DFT results

Compound & Theory & ΔE_f [eV atom⁻¹] & experimental value \\
\hline
rhombohedral B4C & r2SCAN-L & -0.05 & formation enthalpy = -71.1 kJ/mol (298.15 K) \\